Calculated properties

crystal & space group & case & theory & remark & result & lab value \\
\hline
platinum tin antimonide Pt4SnSb3 & Pmm2 & - & r2SCAN & - & electrons per atom (filled shells, Pt 5d) 9.0; band centre from the Fermi level (filled shells, Pt 5d) -3.93 eV; electrons per atom (filled shells, Sn 5s) 1.5; band centre from the Fermi level (filled shells, Sn 5s) -7.87 eV; electrons per atom (filled shells, Sn 5p) 2.5; band centre from the Fermi level (filled shells, Sn 5p) -3.99 eV & - \\
Bi3SbTe6 & R-3m & - & r2SCAN+rVV10 and r2SCAN & - & mean electronic permittivity 26.61 & - \\
potassium molybdenum chloride KMoCl5 & C2/c & - & r2SCAN+U+rVV10 shifted to the HSE06 gap & - & calculated onset above band gap 0.04 eV; onset of direct absorption at 10 per μm 2.60 eV; direct absorption at 589 nm 1.4 per μm; efficiency of an ideal solar cell 0.5 μm thick by direct absorption 23.9 % & - \\
Cl2CuO2Sr2 & I4/mmm & - & HSE06 & - & calculated least direct gap 3.54 eV & - \\
strontium lanthanum titanium oxide SrLaTiO4 & Aem2 & - & r2SCAN+U & - & effective density of valence states at 300 K 5.9e+20 per cm³; distance to the next valence band of its spin 0.00 eV & - \\
BiCa4OSb & I4mm & - & r2SCAN+rVV10 & - & bulk modulus 50 GPa & - \\
amorphous Si87K13 oxide & - & - & r2SCAN+rVV10 & a learned potential made the glass & electronic dielectric constant 2.13; static dielectric constant 4.74 & - \\
LaGaO3(100)/NaInS2(10-14) interface & - & - & r2SCAN+rVV10 with HSE06 band edges & - & valence offset (film less substrate) -1.97 eV; conduction offset (film less substrate) 0.726 eV & - \\
lanthanum iron rhenium oxide La5FeRe3O16 & P-1 & - & r2SCAN & - & Curie temperature 167 K; mean field temperature 416 K; Curie Weiss temperature -367 K; magnon bandwidth 112 meV & Curie-Weiss temperature -84 K (pillared perovskite) \\
half-Heusler TiPtGe & F-43m & +0.75% uniaxial strain along [110] & HSE06 & doubtful & mean electron mass 1.56 m_e & - \\
NbO2 & Pbca & - & r2SCAN & - & density 6.33 g/cm³; cohesive energy 6.78 eV/atom; states at Fermi level 0.115 per eV per atom & NbO2 (tetragonal, I41/a): density 5.9 g/cm³ (theoretical density), cohesive energy 6.9272 eV per atom (0 K) \\
Cs-Na-Pb compound Cs3NaPb4 & Cmcm & - & r2SCAN & - & electron mass (along b) 0.33 m_e; electron mass (along c) 0.46 m_e; electron mass (along a) 0.69 m_e & - \\
barium calcium selenide BaCaSe2 & P63/mmc & - & r2SCAN+rVV10 & - & distance to the next valence band 0.36 eV & - \\
CoSi2(111) deposited on AlN(10-10), fit 2 & - & - & r2SCAN+rVV10 with HSE06 band edges & this method failed a lab check: a barrier's change between two metals on one substrate & electron barrier 2.46 eV; hole barrier 3.18 eV & - \\
I2S2Zr & C2/m & 2D sheet, 4-layer-thick film & HSE06+D3 & - & cleavage energy 0.15 J/m2 & - \\
AsN3Pt2 & P21 & - & PBEsol & - & volume 12.4 Å³/atom & - \\
magnesium palladium silicide Mg2Pd3Si2 & R3m & - & r2SCAN & - & states at the Fermi level 0.40 per eV per atom & - \\
Hf-Ru-Sn compound Hf3Ru4Sn & Pmmm & - & r2SCAN & - & colour CIELAB (L*) 75; colour CIELAB (a*) 0.00; colour CIELAB (b*) 1; colour CIELAB (C*) 1 & - \\
KLiGdF5 & P21/c & (010) surface & r2SCAN & - & surface energy 0.50 J/m2 & - \\
AgCu2S4Sb & I-42m & V_Sb defect & HSE06 & further charges may be stable & transition level above valence band (+1/0) 0.71 eV; transition level below conduction band (+1/0) 0.00 eV & - \\
titanium oxide Ti6O7 & P-1 & - & HSE06 & - & sizes of the largest moments within atomic spheres (Ti) 0.43 μB & - \\
Mg3SnBr8 & R-3m & - & r2SCAN+rVV10 & - & energy above hull 41 meV/atom; cohesive energy 3.18 eV/atom; density 4.01 g/cm³; formation energy with spin-orbit coupling -1.443 eV/atom & - \\
Ir3In7 & Im-3m & - & r2SCAN & - & mean Bader charge (Ir) -1.28 e; mean Bader charge (In) 0.55 e & - \\
TcOF4 & P63/m & - & r2SCAN+rVV10 & - & mean spins with what they induce (Tc) 1 μB & - \\
NiPd(NH3)4(C2O4)2·4H2O & I222 & - & r2SCAN+U+rVV10 & - & density 2.13 g/cm³ & - \\
SrCr2PaO8 & I-4m2 & - & r2SCAN+U & - & calculated least direct gap 0.40 eV; calculated band gap with spin-orbit coupling 0.40 eV & - \\
lanthanum copper silicide LaCu4Si3 & P4/mmm & - & r2SCAN & - & quadrupole coupling size (Cu) 10.5 MHz; highest NQR line (Cu) 5.68 MHz & - \\
Fe-Rh compound Fe3Rh4 & I4/mmm & - & r2SCAN & - & plasma frequency 5.27 eV; rms Fermi velocity 5.35 ×10⁵ m/s; resistivity times mean free path 11.7 ×10⁻¹⁶ Ω m²; lowest plasma frequency 4.33 eV; highest plasma frequency 5.68 eV; resistivity times mean free path along best axis 9.51 ×10⁻¹⁶ Ω m² & - \\
ZrNb2Ru5B2 & Cmmm & - & r2SCAN & - & permittivity at 633 nm (ε1) 23; permittivity at 633 nm (ε2) 34 & - \\
barium tin oxide Ba3SnO & Imma & n-type carriers & r2SCAN + spin-orbit coupling & The undoped crystal's own electrons and holes change the coefficient by 10 μV/K or more up to 10¹⁹ per cm³ at 300 K, up to 10²⁰ at 600 K and up to 10²⁰ at 900 K, and the second set's often at heavier doping and lower temperature too. Those values, of which some even have their sign reversed, hang on the gap, and on giving electrons and holes the same relaxation time. r2SCAN can close a real gap & Seebeck coefficient at 600 K (doping 1e+18 per cm³) 24 μV/K; Seebeck coefficient at 600 K (doping 1e+19 per cm³) 0 μV/K; Seebeck coefficient at 600 K (doping 1e+20 per cm³) -105 μV/K; Seebeck coefficient at 600 K (doping 1e+21 per cm³) -81 μV/K & - \\
Al-Cu compound AlCu & P6/mmm & +2.4% axial strain in the [1-100] direction & SevenNet-0 (machine-learned potential) & - & lowest optical phonon at the zone centre (negative if imaginary) -89.23 cm⁻¹ & - \\
B20 RuGe & P213 & Ge vacancy & r2SCAN with HSE06 band edges & - & zero phonon line (electron capture at charge 0) 0.36 eV; relaxation energy (electron capture at charge 0) 0.03 eV; emission peak if radiative (electron capture at charge 0) 0.34 eV; emission width at 300 K (electron capture at charge 0) 0.09 eV & - \\